Simulation summary

C2/m Gd3BiO3 (001) grown on Cmcm InVO4 (010); r2SCAN+rVV10; work per unit area to separate the interface into two free surfaces: 1.64 J m⁻²; minimum distance across the interface d_min: 2.19 angstrom
Fm-3m HfB12 (110) grown on R-3c TeO3 (01-12); r2SCAN+rVV10 (remark: this method failed a lab check: work of separation); work per unit area to separate the interface into two free surfaces: 6.18 J m⁻²
F-43m CdSe (110) grown on R32 Ga7Te10 (01-12); r2SCAN+rVV10; work per unit area to separate the interface into two free surfaces: 0.45 J m⁻²; minimum distance across the interface d_min: 2.45 angstrom; interfacial dipole: -0.27 eV
P6_422 TaSi2 (10-10) grown on F-43m ErNiSb (100); r2SCAN+rVV10 (remark: this method failed a lab check: work of separation); work per unit area to separate the interface into two free surfaces: 2.78 J m⁻²
Cr (110) on a spinel-structured ZnGa2O4 (001) substrate; r2SCAN+rVV10 (remark: this method failed a lab check: a work of adhesion's change between two substrates); reversible work per unit area to separate the interface into two free surfaces: 1.87 J m⁻²; adhesion energy W_ad (capped at twice the metal's surface energy): 1.87 J m⁻²; contact angle: 114 degrees
R-3 CaPtF6 (01-12) grown on P6_3/mmc MoSe2 (0001); r2SCAN+rVV10; work per unit area to separate the interface into two free surfaces: 0.27 J m⁻²; minimum distance across the interface d_min: 3.00 angstrom; interfacial dipole: 0.24 eV
F-43m AlAs (100) grown on C2/c Ba2ZnO3 (001); r2SCAN+rVV10; work per unit area to separate the interface into two free surfaces: 1.56 J m⁻²; minimum distance across the interface d_min: 1.72 angstrom; interfacial dipole: 2.93 eV
I4/mmm MoSi2 (110) grown on C2/c BiO2 (111); r2SCAN+rVV10 (remark: this method failed a lab check: work of separation); work per unit area to separate the interface into two free surfaces: 4.06 J m⁻²
R-3m RbLaS2 (10-14) grown on P-4m2 Si3Ge (112) [diamond structure (110)]; r2SCAN+rVV10; work per unit area to separate the interface into two free surfaces: 0.740 J m⁻²; minimum distance across the interface d_min: 2.19 angstrom; interfacial dipole: -2.05 eV
P4/nmm Ta2Se (001) grown on Pnnm CrB4 (101); r2SCAN+rVV10; work per unit area to separate the interface into two free surfaces: 0.611 J m⁻²; minimum distance across the interface d_min: 2.68 angstrom; ΔΦ (Ta2Se relative to CrB4): -1.41 eV
R-3m LaCuO2 (01-12) grown on I-42m Cu2CdSiTe4 (001); r2SCAN+rVV10; work per unit area to separate the interface into two free surfaces: 0.689 J m⁻²; minimum distance across the interface d_min: 1.96 angstrom; interfacial dipole: -0.929 eV
Pnma Sr3SiO (100) grown on Pnma SrV2O6 (001); r2SCAN+rVV10; work per unit area to separate the interface into two free surfaces: 1.06 J m⁻²; minimum distance across the interface d_min: 2.39 angstrom
P6_3/mmc V2GaC (0001) grown on Fddd TiGe2 (010); r2SCAN+rVV10; work per unit area to separate the interface into two free surfaces: 4.24 J m⁻²; minimum distance across the interface d_min: 2.56 angstrom; ΔΦ (V2GaC relative to TiGe2): 0.200 eV
Pnma NiSi(001) on P-31m CdAs2O6(10-10); r2SCAN+rVV10 (remark: this method failed a lab check: work of separation); work per unit area to separate the interface into two free surfaces: 2.81 J m⁻²
Fm-3m NdSe(100) on Pm-3m PbTiO3(100); r2SCAN+rVV10 (remark: this method failed a lab check: work of separation); work per unit area to separate the interface into two free surfaces: 1.65 J m⁻²
R3c BaB2O4(11-20) on P63/mmc LaSeF(0001); r2SCAN+rVV10; work per unit area to separate the interface into two free surfaces: 1.31 J m⁻²; minimum distance across the interface d_min: 2.49 angstrom; interfacial dipole: -0.56 eV
bilayer MoCu2S4; r2SCAN+rVV10 (remark: this method failed a lab check: work of separation); energy per unit area required to separate the layers: 0.27 J m⁻²
P-6m2 NbN (10-10) grown on I-42d CdSnP2 (100); r2SCAN+rVV10 (remark: this method failed a lab check: work of separation); work per unit area to separate the interface into two free surfaces: 1.03 J m⁻²
Fm-3m Ca (111) grown on P6_3/mmc Hf2S (10-12), coincidence cell 4; r2SCAN+rVV10; work per unit area to separate the interface into two free surfaces: 1.89 J m⁻²; minimum distance across the interface d_min: 3.05 angstrom; ΔΦ (Ca relative to Hf2S): -0.707 eV
I-42d ZnSiAs2(110) on P-4m2 Ga2AsP(100) [zincblende (110)]; r2SCAN+rVV10; work per unit area to separate the interface into two free surfaces: 1.90 J m⁻²; minimum distance across the interface d_min: 2.29 angstrom; interfacial dipole: 0.0295 eV
P4_2/mnm ZnF2 (110) grown on I4_1/amd HfSiO4 (100); r2SCAN+rVV10; work per unit area to separate the interface into two free surfaces: 0.879 J m⁻²; minimum distance across the interface d_min: 2.08 angstrom; interfacial dipole: 0.983 eV
Cc Ga2Se3 (010) grown on I-42d ZnGeP2 (110); r2SCAN+rVV10; work per unit area to separate the interface into two free surfaces: 1.40 J m⁻²; minimum distance across the interface d_min: 2.30 angstrom; interfacial dipole: -0.644 eV
P4/mmm MnPt (110) grown on Im-3m W (110); r2SCAN+rVV10; work per unit area to separate the interface into two free surfaces: 4.57 J m⁻²; minimum distance across the interface d_min: 2.58 angstrom; ΔΦ (MnPt relative to W): -0.366 eV
R-3m RbDyO2 (0001) grown on I4/mcm SrS2 (112); r2SCAN+rVV10; work per unit area to separate the interface into two free surfaces: 0.27 J m⁻²; minimum distance across the interface d_min: 3.32 angstrom; interfacial dipole: -0.96 eV
Fm-3m K2O (110) grown on P-4m2 Si3Ge (112) [diamond structure (110)]; r2SCAN+rVV10; work per unit area to separate the interface into two free surfaces: 1.73 J m⁻²; minimum distance across the interface d_min: 1.65 angstrom; interfacial dipole: -4.84 eV
Pnma GeSe (100) grown on P6_3mc CdSe (11-20); r2SCAN+rVV10; work per unit area to separate the interface into two free surfaces: 0.25 J m⁻²; minimum distance across the interface d_min: 3.15 angstrom; interfacial dipole: -0.11 eV
Fm-3m PbS (111) grown on Pnma MgB4 (100); r2SCAN+rVV10; work per unit area to separate the interface into two free surfaces: 0.78 J m⁻²; minimum distance across the interface d_min: 2.50 angstrom
P-62m TaN (10-11) grown on P6/mmm TaB2 (10-11); r2SCAN+rVV10; work per unit area to separate the interface into two free surfaces: 2.79 J m⁻²; minimum distance across the interface d_min: 1.55 angstrom; ΔΦ (TaN relative to TaB2): -0.336 eV
Fm-3m CaF2 (110) grown on R-3 ZnPtF6 (01-12); r2SCAN+rVV10; work per unit area to separate the interface into two free surfaces: 0.28 J m⁻²; minimum distance across the interface d_min: 2.37 angstrom; interfacial dipole: 0.02 eV
F-43m ZnS(111)A on P-3m1 ZrSe2(0001); r2SCAN+rVV10; work per unit area to separate the interface into two free surfaces: 0.411 J m⁻²; minimum distance across the interface d_min: 2.80 angstrom; interfacial dipole: 0.156 eV
Pnma Zr3N4(100) on Pmn21 Ag3AsS4(110); r2SCAN+rVV10; work per unit area to separate the interface into two free surfaces: 1.25 J m⁻²; minimum distance across the interface d_min: 1.68 angstrom; interfacial dipole: -1.18 eV
P4/mmm NbIr (110) grown on Fm-3m GeTe (110); r2SCAN+rVV10 (remark: this method failed a lab check: work of separation); work per unit area to separate the interface into two free surfaces: 2.84 J m⁻²